{"compound": "Rh₄Y₅Si₁₀", "space_group": "P4/mbm", "method": "r²SCAN", "volume [Å^3/atom]": 17.7}
{"compound": "(101̄) MgLa₂GeO₆ surface", "space_group": "P1̄", "method": "r²SCAN", "remark": "may be polar", "surface energy γ [J/m2]": 1.26}
{"compound": "BaGa2Po4", "space_group": "I422", "method": "r²SCAN+rVV10", "hole effective mass in the ab plane [m_e]": 0.92, "effective hole mass along the crystallographic c axis [m_e]": 0.11}
{"compound": "AuO₂F₆", "space_group": "P1̄", "system": "external pressure of 2 GPa", "method": "r²SCAN+D3(BJ)", "lowest q = 0 optical phonon frequency ν_opt (minus sign if imaginary) [1/cm]": 109.7}
{"compound": "Ga₂Ca₂SrAs₄", "space_group": "C2/m", "method": "r²SCAN", "volume [Å^3/atom]": 26.6}
{"compound": "ordered Na₀.₅Li₀.₅CO₂", "space_group": "P1̄", "method": "r²SCAN+rVV10", "ΔE_f [eV atom⁻¹]": -1.70}
{"compound": "Ti₈Pb₈O₂₃", "space_group": "Pm", "method": "MPB, on r²SCAN with the gap of HSE06", "remark": "the shortest wavelength that was tried", "shortest anomalous-dispersion wavelength λ_min of a waveguide [nm]": 1693}
{"compound": "CaH4C4O6", "space_group": "C2221", "method": "r²SCAN", "E_hull [meV per atom]": 137, "cohesive energy E_c [eV atom⁻¹]": 5.16, "ρ_calc [g/cm3]": 2.29}
{"compound": "La3FeZn", "space_group": "C2/m", "method": "r²SCAN", "C46 [GPa]": 3.1}
{"compound": "BiSn₃Rh₄Sr₂", "space_group": "P4̄m2", "method": "r²SCAN", "CIE L*": 77, "CIELAB red-green coordinate a*": 4, "b* coordinate in CIELAB colour space": 7, "chroma in the CIE L*a*b* colour space": 8}
{"compound": "Ti₃Bi₄O₁₂", "space_group": "Pc", "system": "fluorine atom occupying an oxygen lattice site, 2a position (0.57, 0.46, 0.67), optimal growth conditions for forming this defect", "method": "r²SCAN with HSE06 band edges", "remark": "further charges may be stable", "energy of defect formation with the Fermi level at the gap centre [eV]": -0.27}
{"compound": "Sr2MgRh4Sn3", "space_group": "P-4m2", "method": "r²SCAN", "C11 [GPa]": 134, "C12 [GPa]": 62.0, "C13 [GPa]": 82.8, "C33 [GPa]": 130, "C44 [GPa]": 32.6, "C66 [GPa]": 39.9}
{"compound": "Al₃Mn₂Cr₄C₃", "space_group": "C2/c", "method": "r²SCAN", "maximum spin moment within an atomic sphere [μB]": 2.53, "energy of the lowest competing magnetic order relative to the lowest altermagnetic order [meV per magnetic atom]": -54}
{"compound": "V3Mo3Sb2", "space_group": "R32", "method": "AM05", "calculated band gap [eV]": 0.00}
{"compound": "Cd₂EuP₂", "space_group": "P3̄m1", "method": "r²SCAN", "V_zz(Eu) [×10²¹ V/m²]": 1.71, "EFG asymmetry (Eu)": 0.00, "Eu NQCC (absolute value) [MHz]": 37.4, "position of the highest-frequency peak in the europium NQR spectrum [MHz]": 11.2, "V_zz(Cd) [×10²¹ V/m²]": 3.18, "EFG asymmetry (Cd)": 0.00}
{"compound": "CTe2", "space_group": "Cmce", "method": "LDA", "DOS near E_F (about ±0.2 eV) [states/eV per atom]": 0.113}
{"compound": "Tl2VF4", "space_group": "I4/mmm", "method": "r²SCAN+U shifted to the HSE06 gap", "calculated E_onset − E_g [eV]": 0.49, "threshold energy for direct absorption of 10 per micrometer [eV]": 5.06, "absorption coefficient at 589 nm from direct transitions [per μm]": 1.0, "ideal solar cell efficiency for a 0.5 μm thick absorber with direct absorption only [%]": 19.0}
{"compound": "Sb₂STe₂", "space_group": "Pm", "system": "freestanding sheet, 2-layer stack", "method": "LDA", "direction-averaged hole mass m_h (harmonic mean) [m_e]": 1.407}
{"compound": "BGa2As2Sb", "space_group": "P3m1", "method": "SCAN", "direction-averaged hole mass m_h (harmonic mean) [m_e]": 0.135}
{"compound": "ordered In₀.₂Ga₀.₄Al₀.₄Sb", "space_group": "Cm", "method": "GW (G0W0@HSE06)", "calculated band gap [eV]": 1.34}
{"compound": "Fe₄ZrYSi₄", "space_group": "P4/mmm", "method": "r²SCAN", "average net Bader charge per Y atom [e]": 1.63, "average net Bader charge per Zr atom [e]": 1.62, "average net Bader charge per Fe atom [e]": 0.04, "average net Bader charge per Si atom [e]": -0.86}
{"compound": "EuAsO₂Br", "space_group": "P2₁/m", "method": "r²SCAN", "V_zz(Eu) [×10²¹ V/m²]": 9.15, "EFG asymmetry (Eu)": 0.75, "Eu NQCC (absolute value) [MHz]": 200, "position of the highest-frequency peak in the europium NQR spectrum [MHz]": 55.0, "V_zz(As) [×10²¹ V/m²]": -28.3, "EFG asymmetry (As)": 0.89}
{"compound": "AgCo₄Ti₅", "space_group": "P4/mmm", "method": "r²SCAN", "bulk elastic modulus [GPa]": 146}
{"compound": "film of gold on zinc oxide (0001)", "method": "r²SCAN", "interface energy per unit area [J/m2]": 1.04}